First-principles data

Formula & Symmetry & Functional & Remark & Result \\
\hline
HfZr5Ru6 & Immm & DFT (r2SCAN) & - & Fermi-level DOS projected onto Hf 5d orbitals (per eV per Hf atom) 0.17; Fermi-level DOS projected onto Zr 4d orbitals (per eV per Zr atom) 0.21; Fermi-level DOS projected onto Ru 4d orbitals (per eV per Ru atom) 0.16 \\
amorphous Ti60Zr28Mg12 oxide & - & r²SCAN with HSE06's shift & a learned potential made the glass & calculated Tauc optical gap 4.194 eV; refractive index (633 nm) 2.290 \\
Li₂Ba₃Cd₂As₄ & P3̄m1 & hybrid DFT (HSE06) & - & calculated band gap 1.00 eV \\
IrTe6Cl3 & R-3c & r²SCAN+rVV10 & - & specific heat at constant volume at 298 K 0.227 J/(g K) \\